Calculated properties

We ran r2SCAN+U on K2NaNiF6 (I4/mmm) and found that its local magnetic moment on Ni is 0.89 Bohr magnetons. When hexagonal ScTiAl (P63/mmc, #194) is calculated with r²SCAN, the local magnetic moment on Sc is 0.37 Bohr magnetons, the local magnetic moment on Ti is 0.95 Bohr magnetons and the local magnetic moment on Al is -0.06 Bohr magnetons. When orthorhombic Rb2PbCl4 (Pbam, #55) is calculated with r2SCAN+rVV10 shifted to the HSE06 gap, the absorption threshold for vertical transitions at α = 1 μm⁻¹ is 4.68 eV, the calculated blueshift of the absorption onset from the bandgap is 0.49 eV, the absorption threshold for vertical transitions at α = 10 μm⁻¹ is 5.55 eV, the coefficient of direct absorption for 589 nm light is 0.00 per μm and the ideal solar cell efficiency for a 0.5 μm thick absorber with direct absorption only is 0.0 %. We ran optPBE-vdW on trigonal Cd2SnS2Se (P3m1, #156) and found that its lowest zone-center optical phonon frequency (negative if imaginary) is 56.59 1/cm. When hexagonal Zr6Ge2Si (P-62m, #189) is calculated with r²SCAN, the electric field gradient V_zz at Ge is 6.77 ×10²¹ V/m², the (V_xx − V_yy)/V_zz at the Ge site is 0.00, the magnitude of the Ge quadrupole coupling constant is 32.1 MHz, the position of the highest-frequency peak in the germanium NQR spectrum is 5.35 MHz, the electric field gradient V_zz at Si is -1.97 ×10²¹ V/m² and the (V_xx − V_yy)/V_zz at the Si site is 0.00. We ran r²SCAN on Fr2NaBiI6 (Fm-3m) and found that its bandgap (r2SCAN, SOC not included) is 2.58 eV. We ran r²SCAN on AgZn5Al6 (Cmmm) and found that its ρλ figure of merit along the worst transport axis is 8.00 ×10⁻¹⁶ Ω m². We ran r²SCAN on monoclinic Sr2Co2O5 (Cm, #8) and found that its Curie point temperature is 452 K, its T_ord (mean field) is 747 K, its Weiss temperature is -816 K and its spin wave (SW) bandwidth W_SW is 113 meV. When the NiAl(110)/Ni2Si(210) interface is calculated with r2SCAN+rVV10, the separation work is 3.40 J m-2, the adhesion work (no more than twice the surface energy of the metal) is 3.40 J m-2, the wetting angle θ is 45 deg and the vertical distance across the interface is 1.91 Å. We ran rev-vdW-DF2 on rhombohedral CsAu3 (R-3m, #166) and found that its calculated bandgap is 0.00 eV. We ran r2SCAN+rVV10 on R-3 CaSnO3(10-14) deposited on I-42d CdSiAs2(110) and found that its ideal work of separation (W_sep) is 1.41 J m-2, its minimum interfacial distance is 1.66 Å and its interface dipole is -0.573 eV. We ran r2SCAN with spin–orbit coupling on conduction-band electrons in tetragonal YAgF4 (P4/mmm, #123) and found that its maximum S²σ/τ at 300 K is 3.2 ×10¹⁰ W/(m K² s), its maximum S²σ/τ at 600 K is 8.8 ×10¹⁰ W/(m K² s) and its maximum S²σ/τ at 900 K is 16 ×10¹⁰ W/(m K² s). When Ti5GaAl2 (I4/mmm) is calculated with r²SCAN, the average Bader charge of Ti is 0.65 e, the average Bader charge of Ga is -1.62 e and the average Bader charge of Al is -0.81 e. We ran HSE on monoclinic K4Na2Si6O15 (C2/c, #15) and found that its calculated smallest direct gap is 6.00 eV and its calculated band gap with SOC is 5.99 eV. When orthorhombic Hf3Co6AlIn2 (Immm, #71) is calculated with r²SCAN, the average distance from In to its 8 nearest neighbors is 2.694 Å. As measured, CrO3 (Ama2) has a formation enthalpy of -578 kJ/mol (298 K). We ran r2SCAN+rVV10 on orthorhombic CrO3 (Ama2, #40) and found that its heat of formation is -1.66 eV/atom.